First-principles data

We ran r²SCAN on Mn6CrO7 (I-4m2) and found that its unit-cell volume is 353.9 Å³ and its number of atoms in the cell is 28.
When Ga$_6$P$_3$As$_2$Sb (Cm) is calculated with PBEsol, the unit-cell volume is 533.6 Å³ and the number of atoms in the cell is 24.
We ran PBEsol+D3(BJ) on tin cadmium zinc selenide (SnCdZnSe$_3$) (Imm2) and found that its unit-cell volume is 333.1 Å³ and its number of atoms in the cell is 12.
When Sc$_8$C$_2$N$_2$Se$_3$S (C2/m) is calculated with r²SCAN, the unit-cell volume (32 atoms) is 500.7 Å³.
When zinc tungsten oxide (ZnWO$_4$) (I4$_1$/a) is calculated with PBEsol, the unit-cell volume is 261.0 Å³ and the number of atoms in the cell is 24.
When CaRhGeSi2 (I4mm) is calculated with r²SCAN, the unit-cell volume is 178.2 Å³ and the number of atoms in the cell is 10.
When sodium gallium sulfide (NaGa$_5$S$_8$) (Cmc2$_1$) is calculated with r2SCAN+rVV10, the unit-cell volume is 1233 Å³, the number of atoms in the cell is 56 and the volume per atom is 22.01 Å³.
When Ga2B4N3As3 (Amm2) is calculated with r2SCAN+D3(BJ), the unit-cell volume (24 atoms) is 360.5 Å³.
We ran r2SCAN+rVV10 on ZrCs$_2$I$_2$Br$_4$ (I4/mmm) and found that its unit-cell volume is 683.6 Å³ and its number of atoms in the cell is 18.
When lead tin beryllium selenide (PbSnBeSe$_3$) (I4mm) is calculated with HSE06, the unit-cell volume is 308.0 Å³, the number of atoms in the cell is 12 and the volume per atom is 25.67 Å³.
We ran r²SCAN on Pd$_3$AuIn intermetallic (C2/c) and found that its unit-cell volume (20 atoms) is 325.9 Å³ and its volume per atom is 16.30 Å³.
We ran HSE06 on TiNb2In (P42/mmc) and found that its unit-cell volume is 145.9 Å³ and its number of atoms in the cell is 8.
We ran PBEsol on rubidium tin fluoride (Rb$_2$SnF$_6$) (P$\bar{3}$m1) and found that its unit-cell volume (9 atoms) is 151.7 Å³ and its volume per atom is 16.86 Å³.
When Cr$_3$Li$_2$TeO$_8$ (R$\bar{3}$m) is calculated with PBEsol, the unit-cell volume (hexagonal axes, 42 atoms) is 452.6 Å³.
We ran PET-OMat-S (machine-learned potential) on gold aluminum carbide (Au$_2$Al$_2$C$_3$) (R3m) and found that its unit-cell volume (hexagonal axes) is 286.7 Å³, its number of atoms in the cell is 21 and its volume per atom is 13.65 Å³.
We ran SOGGA on strontium phosphide (SrP) (C2/m) and found that its unit-cell volume (Z = 8) is 474.6 Å³.
When Zn$_3$SSe$_2$ (Imm2) is calculated with PBE, the unit-cell volume is 268.9 Å³ and the number of formula units Z is 2.
When FeSeS (Pmn2$_1$) is calculated with PBE+rVV10L, the unit-cell volume is 89.65 Å³ and the number of atoms in the cell is 6.
When CuPt-ordered Ga$_2$PAs is calculated with SevenNet-l3i5 (machine-learned potential), the unit-cell volume (hexagonal axes) is 265.6 Å³, the number of formula units Z is 3 and the volume per atom is 22.13 Å³.
We ran r2SCAN+rVV10 on vanadium gallium antimonide (VGa$_3$Sb$_4$) (P$\bar{4}$3m) and found that its unit-cell volume is 230.7 Å³ and its number of formula units Z is 1.
We ran r2SCAN+rVV10 on 1T-TiSeS and found that its unit-cell volume (Z = 1) is 62.07 Å³ and its volume per atom is 20.69 Å³.
We ran LDA on iron antimonide (FeSb) (P6$_3$/mmc) (remark: not the ground state) and found that its unit-cell volume is 64.35 Å³, its number of atoms in the cell is 4 and its volume per atom is 16.09 Å³.
When Sr$_6$GeO$_8$ (Fm$\bar{3}$m) is calculated with r²SCAN, the unit-cell volume is 1005 Å³, the number of formula units Z is 4 and the volume per atom is 16.75 Å³.
When CuHg2BS4 (I-4) is calculated with PET-OMAD-S (machine-learned potential), the unit-cell volume (Z = 2) is 299.1 Å³.
When In$_2$Ni$_4$Co$_2$BC (I4/mmm) is calculated with r²SCAN, the unit-cell volume is 229.3 Å³ and the number of formula units Z is 2.
We ran r2SCAN+rVV10 on InCdPSe (R3m) and found that its unit-cell volume (hexagonal axes, Z = 3) is 321.8 Å³.
When NbIrCo$_2$ intermetallic (Amm2) is calculated with PBEsol, the unit-cell volume (16 atoms) is 203.8 Å³ and the volume per atom is 12.74 Å³.
We ran r²SCAN on zirconium titanium platinum nitride (Zr$_2$TiPtN) (P4/mmm) and found that its unit-cell volume (5 atoms) is 80.05 Å³.
We ran r²SCAN on delafossite AlAgO$_2$ (R$\bar{3}$m) and found that its unit-cell volume (hexagonal axes, Z = 3) is 132.1 Å³.
We ran r²SCAN on hafnium tin selenide (HfSnSe$_4$) (P4/mmm) and found that its unit-cell volume is 148.1 Å³, its number of atoms in the cell is 6 and its volume per atom is 24.69 Å³.
We ran PBEsol on ScZr$_2$In$_3$ intermetallic (Cmmm) and found that its unit-cell volume (12 atoms) is 255.4 Å³.
When C$_8$H$_9$NOS (P$\bar{1}$) is calculated with HSE06+D3, the unit-cell volume (Z = 2) is 400.5 Å³.